Calculated properties

[r2SCAN with HSE06 band edges] Ti2Ga on GaAs(001) (remark: this method failed its lab check): n-type barrier height = 0.57 eV, p-type barrier height = 0.65 eV
[r2SCAN+rVV10 with HSE06 band edges] Pt(110)/ThCu2P2(0001) interface (remark: this method failed a lab check: a barrier's change between two metals on one substrate): n-type barrier height = -0.00839 eV, p-type barrier height = 0.358 eV
[r2SCAN+rVV10 with HSE06 band edges] Zn(0001) on C(111) (diamond structure): n-type barrier height = 3.79 eV
[r2SCAN+rVV10 with HSE06 band edges] Al(111) contact to monolayer GaSe (remark: this method failed a lab check: a barrier's change between two contacts, against spectra): n-type barrier height = 0.755 eV, p-type barrier height = 2.233 eV